{"formula": "BaPd(IO3)4", "sg": "P1", "xc": "DFT-r2SCAN", "remark": "signs depend on the cell's orientation", "Pockels coefficient (r62) [pm/V]": -2.40, "Pockels coefficient (r63) [pm/V]": 2.29, "Pockels coefficient (r61) [pm/V]": 2.16, "Pockels coefficient (r42) [pm/V]": 2.03, "Pockels coefficient (r51) [pm/V]": 1.91, "Pockels coefficient (r31) [pm/V]": -1.81}